Simulation summary

| Formula | Space group | Theory | Result |
|---|---|---|---|
| P4/mmm TiAlN2(001) [rock salt (100)] on P21/c MoO2(010) | - | r2SCAN+rVV10 | ideal work of separation 2.59 J/m²; minimum interfacial distance 1.84 Å; interfacial contact potential -4.53 eV |
| CeCu3Cr4O12 | Im-3 | r2SCAN+U | B/G ratio 1.97; speed of longitudinal sound waves 7.83 km/s; sound velocity v_T (shear mode) 4.31 km/s; Debye-averaged speed of sound 4.80 km/s; θ_Debye 670 K; lower limit of lattice thermal conductivity 2.0 W m⁻¹ K⁻¹ |